Computed values

HSE06 hybrid DFT gives BaCa₃SbTe₂Cl (Immm, No. 71) a unit cell volume of 554.8 Å³ and a number of atoms in the cell of 16. PET-OMAD-S (machine-learned potential) predicts that Ca₃CuAl₃Sn₂ (P-62m, No. 189) has a volume of the unit cell of 198.2 Å³ and a number of formula units Z of 1. DFT-LDA gives tetragonal GeO₂ a cell volume (Z = 2) of 55.19 Å³ and a volume per atom of 9.198 Å³. DFT-LDA gives CuYTe2 (R3m) a cell volume V (hexagonal axes) of 357.4 Å³ and a number of formula units Z of 3. AM05 gives HfW₂ZrO₈ (P2/m, No. 10) a volume of the unit cell (12 atoms) of 143.3 Å³. DFT (PBEsol) gives Mg₃Zn₂CdS₃Se₃ (P31m, No. 157) a unit cell volume of 280.6 Å³, a number of formula units Z of 1 and a volume per atom of 23.39 Å³. r²SCAN+rVV10 gives C₁₈H₁₈ClFeN (P-1, No. 2) a unit cell volume of 697.3 Å³ and a number of atoms in the cell of 78. PBE+D3(BJ) predicts that InB₃N₄ (Imm2, No. 44) has a cell volume V (16 atoms) of 182.6 Å³. MS1 gives In2GaBSb4 (I-42m) a cell volume of 459.7 Å³, a number of formula units Z of 2 and a volume per atom of 28.73 Å³. r²SCAN+U predicts that hexagonal SrNiO₃ has a volume of the unit cell of 118.7 Å³, a number of formula units Z of 2 and a volume per atom of 11.87 Å³. r²SCANh gives Ca2AlVO6 (P21/c) a volume of the unit cell (Z = 2) of 203.2 Å³. HSEsol predicts that Li₂PbGeS₄ (I-42m, No. 121) has a unit-cell volume of 322.2 Å³, a number of atoms in the cell of 16 and a volume per atom of 20.14 Å³. PET-OMat-S (machine-learned potential) gives Ta₁₀W (C2/m, No. 12) a volume of the conventional unit cell of 396.9 Å³ and a number of atoms in the cell of 22. rev-vdW-DF2 gives Al₂SnGeSb₂Te₈ (Pm, No. 6) a unit cell volume of 415.9 Å³, a number of formula units Z of 1 and a volume per atom of 29.71 Å³. DFT (PBEsol) gives LiBa2PtO6 (I4/mmm) a unit-cell volume of 258.2 Å³ and a number of atoms in the cell of 20. r2SCAN meta-GGA predicts that CrNiAl12 (Amm2) has a unit cell volume (Z = 2) of 423.6 Å³. HSE06 hybrid DFT predicts that A15 Fe has a unit cell volume (8 atoms) of 101.9 Å³ and a volume per atom of 12.73 Å³. GFN1-xTB (tight binding) gives Si2SnGe (Pmm2) a cell volume V of 98.68 Å³ and a number of atoms in the cell of 4. r2SCAN meta-GGA gives PaSc₃Pd₁₂ (P4/mmm, No. 123) a unit cell volume (Z = 1) of 258.4 Å³ and a volume per atom of 16.15 Å³. r2SCAN meta-GGA predicts that NiAlGe (F-43m, No. 216) has a unit cell volume (12 atoms) of 174.7 Å³ and a volume per atom of 14.56 Å³. r2SCAN meta-GGA gives ReMn (Fd-3m, No. 227) a volume of the conventional unit cell (16 atoms) of 224.6 Å³. DFT (PBEsol) gives LuPt₇ (Fm-3m, No. 225) a cell volume (Z = 4) of 501.1 Å³ and a volume per atom of 15.66 Å³. r2SCAN meta-GGA predicts that ordered Ta₀.₅Nb₀.₅Pd₂ (Pmmm, No. 47) has a conventional cell volume (6 atoms) of 93.36 Å³ and a volume per atom of 15.56 Å³. PET-OMat-S (machine-learned potential) predicts that hcp Cd (P63/mmc) has a conventional cell volume of 45.34 Å³ and a number of atoms in the cell of 2. PET-OMat-S (machine-learned potential) gives Ag₄VO₄ (I-4, No. 82) a conventional cell volume (18 atoms) of 276.3 Å³ and a volume per atom of 15.35 Å³. SevenNet-l3i5 (machine-learned potential) predicts that Pb₂TiMnO₆ (P4/mmm, No. 123) has a conventional cell volume of 122.6 Å³ and a number of formula units Z of 1. PET-OMat-S (machine-learned potential) predicts that Ag5Ge (C2/m) has a conventional cell volume (12 atoms) of 214.2 Å³ and a volume per atom of 17.85 Å³. HSEsol predicts that Ge₇Sb (R3m, No. 160) has a conventional cell volume (hexagonal axes, 24 atoms) of 475.9 Å³. r2SCAN meta-GGA gives LiMn6Ge6 (P6/mmm) a unit-cell volume of 185.1 Å³ and a number of formula units Z of 1. r2SCAN meta-GGA gives YHf4N4 (I4/m) a volume of the unit cell of 242.8 Å³, a number of formula units Z of 2 and a volume per atom of 13.49 Å³. rev-vdW-DF2 predicts that ScInN2 (I41/amd) has a unit cell volume of 193.9 Å³ and a number of formula units Z of 4. DFT (PBEsol) gives La2AuAg3 (Pmm2) a cell volume V (Z = 1) of 141.3 Å³.